* Mn6CN2 (P-31m): MACE-MPA-0 (machine-learned potential) volume of the conventional unit cell 86.17 Å³, number of atoms in the cell 9
* ScTaC₂ (R3̄m, no. 166): r2SCAN+rVV10 unit-cell volume (hexagonal axes, Z = 3) 139.6 Å³
* ZrNbGaC (P6̄m2, no. 187): PET-OMat-S (machine-learned potential) cell volume V (8 atoms) 126.7 Å³
* HfAuIn (F4̄3m, no. 216): r2SCAN unit cell volume (Z = 4) 264.6 Å³
* MgZrTeO₆ (P312, no. 149): PBEsol unit cell volume (9 atoms) 108.7 Å³
* TaWN₂ (P3m1, no. 156): r2SCAN unit cell volume (Z = 1) 49.84 Å³
* VAu₃ (Pm3̄m, no. 221): r2SCAN+rVV10 unit cell volume (4 atoms) 67.73 Å³
* vanadium dioxide (I4/m, no. 87): SevenNet-l3i5 (machine-learned potential) (remark: doubtful: it relaxed to a cell whose proportions differ from the given one's by over 8%) volume of the unit cell 303.0 Å³, number of formula units Z 8
* SiGe₇ (R3, no. 146): r2SCAN volume of the unit cell (hexagonal axes) 497.4 Å³, number of atoms in the cell 24, volume per atom 20.73 Å³
* MoInO₄ (Cmmm, no. 65): HSE06 unit cell volume (12 atoms) 143.1 Å³, volume per atom 11.92 Å³
* YScIn₆ (P4/mmm, no. 123): PBEsol cell volume 183.4 Å³, number of formula units Z 1
* Ba2BiZnS5 (Cmc21): r2SCAN+rVV10 volume of the unit cell (Z = 4) 934.6 Å³, volume per atom 25.96 Å³
* WAs (Pnma, no. 62): r2SCAN volume of the unit cell 130.6 Å³, number of formula units Z 4
* Mg₄NiO₅ (C2/m, no. 12): r2SCAN unit cell volume 184.6 Å³, number of formula units Z 2
* Zn2SeTe (P3m1): PET-MAD-S 1.6+D3(BJ) (machine-learned potential) unit cell volume 100.6 Å³, number of atoms in the cell 4, volume per atom 25.16 Å³
* Ta4GaB (P4/mcc): PET-OMAD-S (machine-learned potential) volume of the conventional unit cell 179.4 Å³, number of formula units Z 2